| Compound | Symmetry | Case | Functional | Remark | Result | observed |
|---|---|---|---|---|---|---|
| trigonal Zn$_{3}$Cd$_{3}$S$_{2}$Se$_{4}$ | P3m1 | - | HISS | - | theoretical band-gap energy 2.16 eV | - |
| rhombohedral Ag$_{2}$Ca$_{2}$SrGe$_{2}$ | R$\bar{3}$m | - | r²SCAN | - | plasma frequency 1.10 eV; rms Fermi velocity ⟨v_F²⟩^(1/2) 3.08 ×10⁵ m/s; resistivity–mean free path product (ρλ) 134 ×10⁻¹⁶ Ω m²; smallest principal plasma frequency 1.01 eV; largest intraband plasma frequency 1.14 eV; resistivity × MFP along the best axis 126 ×10⁻¹⁶ Ω m² | - |
| trigonal SnGe | P3m1 | at 3 GPa | HSE06 | - | lowest zone-center optical phonon frequency (negative if imaginary) 34.97 cm-1 | - |
| hexagonal W$_{2}$Se$_{3}$S | P$\bar{6}$m2 | - | GW (G0W0 from r²SCAN) | - | theoretical direct gap E$_{g}$^dir 1.11 eV; quasiparticle weight at the valence band maximum 0.76; quasiparticle renormalization factor Z at the CBM 0.76; theoretical SOC-corrected band gap 0.90 eV; theoretical lowest direct energy gap with spin–orbit effects 0.90 eV | - |
| tetragonal Cu$_{4}$AgCo | P4mm | - | PBEsol | - | density of states within about 0.2 eV of the Fermi energy 0.650 states/eV per atom; spin polarization P close to the Fermi level -55.40 %; Hill shear modulus 57.06 GPa; Hill Young's modulus E$_{H}$ 153.4 GPa; C$_{11}$ 264.9 GPa; C$_{12}$ 91.37 GPa | - |
| Y₂MnTe₄ | Fd3̄m, no. 227 | absolute temperature 300 K | r²SCAN+rVV10 | - | 50% thermal conductivity accumulation frequency at 100 nm grain size 36 cm-1; 90% thermal conductivity accumulation frequency at 100 nm grain size 107 cm-1 | - |
| cubic MnKCl$_{3}$ | Pm$\bar{3}$m | - | r²SCAN+U | - | modulus of rigidity (G) 18.6 GPa; elastic modulus (E) 47.7 GPa; Poisson's ratio ν 0.28; ρ 2.62 g/cc; bulk modulus (K) 36.2 GPa; elastic anisotropy index Aᵁ 0.12 | MnKCl3 (tetragonal perovskite): density = 2.67 g/cm³ (flotation in toluene) |
| cubic InHf$_{3}$ | Pm$\bar{3}$m | - | r²SCAN | - | Hf 5d contribution to N(E$_{F}$) in states per eV per Hf atom 0.80; In 5s contribution to N(E$_{F}$) in states per eV per In atom 0.017; In 5p contribution to N(E$_{F}$) in states per eV per In atom 0.22 | - |
| monoclinic AlZnPO | P2 | - | r²SCAN+rVV10 | - | ρ 3.87 g/cc; signed distance to the hull of all other phases (positive above) 162 meV atom⁻¹; cohesive energy 4.43 eV per atom | - |
| orthorhombic WMo$_{2}$TaN$_{4}$ | Amm2 | - | PBEsol | - | enthalpy of formation -0.67 eV per atom | - |
| Li6SnGeSb6Te14 | R3 | - | r²SCAN | - | V/N 29.3 A^3/atom | - |
| Bi6RuO12 | P-1 | (1-10) surface, ending in Bi over O | r²SCAN | - | work function 4.46 eV | - |
| Bi3SbSe6 | P21/m | - | r²SCAN+rVV10 | - | hole effective mass along the b axis 0.73 mₑ; hole effective mass along the a axis 0.96 mₑ; effective mass of holes along c* 4.6 mₑ | - |
| rhombohedral ReCuBa$_{2}$O$_{6}$ | R$\bar{3}$m | - | r²SCAN | - | mean Ba Bader volume 22.3 Å^3; mean Cu Bader volume 10.2 Å^3; mean Re Bader volume 8.6 Å^3; mean O Bader volume 12.6 Å^3 | - |
| MnTaSe4 | P2/m | - | r²SCAN+rVV10 | - | plasma frequency 2.43 eV; rms Fermi velocity ⟨v_F²⟩^(1/2) 3.93 ×10⁵ m/s; resistivity–mean free path product (ρλ) 35.5 ×10⁻¹⁶ Ω m²; smallest principal plasma frequency 1.17 eV; largest intraband plasma frequency 2.96 eV; resistivity × MFP along the best axis 24.3 ×10⁻¹⁶ Ω m² | - |
| FeMn2CoNi8 | P-31m | - | r²SCAN | - | ρ 8.613 g/cc; nearest-neighbor distance averaged over all atoms 2.480 angstrom; unit cell dimension a 4.355 angstrom; unit-cell parameter c 8.149 angstrom; Co–neighbour distance averaged over the 12 closest atoms 2.519 angstrom; Mn–neighbour distance averaged over the 12 closest atoms 2.524 angstrom | - |
| orthorhombic Y$_{2}$GeNbN$_{5}$ | Cmc2$_{1}$ | - | r²SCAN | - | enthalpy of formation -1.26 eV per atom | - |
| rhombohedral MnLi$_{2}$GeBr$_{6}$ | R3 | - | HSE06 | - | max abs(m) in Mn atomic spheres 4.54 μB | - |
| tetragonal Al$_{3}$Ir$_{2}$Mg | P4/mmm | - | MACE-MPA-0 (machine-learned potential) | - | lowest zone-center optical phonon frequency (negative if imaginary) 61.52 cm-1 | - |
| orthorhombic AlGaNbTi | Pmmm | ε$_{biax}$ = +1% in the (100) plane | AM05 | - | density of states within about 0.2 eV of the Fermi energy 0.566 states/eV per atom; ⟨v$_{F}$⟩ 4.779 10⁵ m/s | - |
| orthorhombic Sn$_{3}$Ag$_{2}$Sr$_{2}$ | Cmcm | - | r²SCAN | - | interband ε$_{2}$ at 3 eV 14; interband ε$_{2}$ at 5 eV 5.4 | - |
| F-43m CdTe(110) on R-3c AlF3(01-12) | - | - | r²SCAN+rVV10 with HSE06 band edges | - | E$_{v}$(film) - E$_{v}$(substrate) 6.89 eV; E$_{c}$(film) - E$_{c}$(substrate) -2.56 eV | - |
| tetragonal SnMgN$_{2}$ | I$\bar{4}$2d | antisite nitrogen on the tin sublattice | r²SCAN with HSE06 band edges | - | ZPL energy for hole capture by the 0 charge state 2.02 eV; reorganisation energy λ for hole capture by a centre of charge 0 0.45 eV; mean phonon energy E$_{ph}$ for capture of a hole by the 0 charge state 61 meV; lower limit of the Huang-Rhys parameter for hole capture at q = 0 7.5; classical activation energy for non-radiative capture of a hole by the defect with charge 0 1.34 eV; photoluminescence peak energy for radiative recombination of a valence-band hole with the defect in charge state 0 1.56 eV | - |
| monoclinic Ta$_{7}$HfC$_{8}$ | P2/m | neutral tantalum-site vacancy (site 1 of 5), simulation box of 32 atoms | HSE06 | - | density of states within about 0.4 eV of the Fermi energy 0.230 states/eV per atom | - |
| tetragonal Ga$_{2}$Ni$_{2}$La | I4/mmm | - | r²SCAN | - | spectral width of the indefinite-permittivity range 0.00 eV; mean imaginary part of the interband dielectric function from 800 to 2500 nm 27 | - |
| defect chalcopyrite Ga$_{2}$HgTe$_{4}$ | - | at a temperature of 600 K | r²SCAN+rVV10 | - | median mean free path of heat carriers 36 nm; median group velocity of heat-carrying phonons 1.6 km s⁻¹; median relaxation time of heat-carrying phonons 20 ps | - |
| stannite HgCu$_{2}$SiTe$_{4}$ | - | - | PET-OMAD-S (machine-learned potential) | - | enthalpy of formation -0.07 eV per atom | - |
| cubic Laves phase Co$_{2}$Lu | - | - | r²SCAN with spin–orbit coupling | - | μ₀M_spin 0.59 T | - |
| tetragonal ZnBa$_{2}$N$_{2}$ | I4/mmm | (101) face, Ba-terminated, with N beneath, from the bulk band edges | HSE06 | The ionisation energy lies outside the usual range, so it may be wrong | VBM depth below vacuum 1.96 eV | - |
| Cu3Mo4O12 | R-3 | - | r²SCAN+U | - | E$_{hull}$ 4 meV atom⁻¹; ρ 6.08 g/cc | - |
| triclinic C$_{18}$H$_{26}$CuN$_{4}$O$_{4}$S$_{2}$ | P$\bar{1}$ | - | r²SCAN+rVV10 | - | magnitude of the S quadrupole coupling constant 1.62 MHz; highest S NQR frequency 0.858 MHz | - |
| tetragonal AlZnHf$_{6}$ | P4/mmm | - | r²SCAN | - | enthalpy of formation -0.16 eV per atom | - |